Within DFT-HSE06, intermetallic Mg₂CuGa₃ (space group Pmm2) (remark: doubtful: the k-mesh, or the interpolation on it, may be too coarse) is found to have a density of states within about 0.2 eV of the Fermi level of 0.248 states/eV per atom.
Within DFT-r2SCAN, the (100) facet of BaZn₂AlGe (barium zinc aluminum germanide) (space group I4mm) (slab thickness = 11.1 Å) is found to have a density of states within about 0.2 eV of the Fermi level of 0.319 states/eV per atom.